Calculated properties

Formula & Method & Valley factor for conduction electrons \\
\hline
B3 AlP & PBEsol, with HSE06's band energies & 3.3 \\